Simulation summary

Formula	Space group	System	Method	Result
n = 2 Ruddlesden–Popper Sr3Ti2O7	-	(001) surface, outermost layer O, subsurface Sr	r2SCAN meta-GGA	surface relaxation Δz of the outer O atoms (relative to the slab center, outward positive) -0.01 Å
Ca2Pt4P3	I-4m2	(114) surface, outermost layer Pt, subsurface P	r2SCAN meta-GGA	surface relaxation Δz of the outer Pt atoms (relative to the slab center, outward positive) -0.21 Å
Sr2Co(BO3)2	C2/m	(20-1) surface, ending in O over B	r2SCAN+U	surface relaxation Δz of the outer O atoms (relative to the slab center, outward positive) 0.14 Å
CdBeTe2	I-42d	(102) surface, outermost layer Te, subsurface Cd2Be2Te2	r2SCAN+rVV10	surface relaxation Δz of the outer Te atoms (relative to the slab center, outward positive) 0.18 Å
ramsdellite titanium dioxide	Pnma	(001) surface, outermost layer O, subsurface O and Ti	r2SCAN meta-GGA	surface relaxation Δz of the outer O atoms (relative to the slab center, outward positive) -0.08 Å
ThCr2Si2-type LaCo2P2	I4/mmm	(103) surface, outermost layer Co, subsurface P	r2SCAN meta-GGA	surface relaxation Δz of the outer Co atoms (relative to the slab center, outward positive) -0.29 Å
KNp(SO4)2	P-1	(010) surface, outermost layer O, subsurface O and K	r2SCAN meta-GGA	surface relaxation Δz of the outer O atoms (relative to the slab center, outward positive) -0.10 Å
CoCr2Se4	C2/m	(20-1) surface, outermost layer Se, subsurface Cr	r2SCAN meta-GGA	surface relaxation Δz of the outer Se atoms (relative to the slab center, outward positive) 0.02 Å
GaAl(BO3)2	R-3	(01-12) surface, outermost layer a half layer of B2O2, subsurface 2 O	r2SCAN meta-GGA	surface relaxation Δz of the outer O atoms (relative to the slab center, outward positive) -0.14 Å; surface relaxation Δz of the outer B atoms (relative to the slab center, outward positive) -0.54 Å
Sc5Sb4Te	I4/m	(110) surface, outermost layer a half layer of ScTe, subsurface ScSb	r2SCAN+rVV10	surface relaxation Δz of the outer Sc atoms (relative to the slab center, outward positive) -0.33 Å; surface relaxation Δz of the outer Te atoms (relative to the slab center, outward positive) 0.15 Å
SrCa2Bi2	P-3m1	(10-11) surface, outermost layer Ca, subsurface Bi	r2SCAN+rVV10	surface relaxation Δz of the outer Ca atoms (relative to the slab center, outward positive) -0.12 Å
Mg4Rh3Cu	I4/mmm	(100) surface, outermost layer Mg4Rh3Cu, subsurface Mg4Rh3Cu	r2SCAN meta-GGA	surface relaxation Δz of the outer Mg atoms (relative to the slab center, outward positive) 0.10 Å; surface relaxation Δz of the outer Rh atoms (relative to the slab center, outward positive) -0.14 Å; surface relaxation Δz of the outer Cu atoms (relative to the slab center, outward positive) -0.24 Å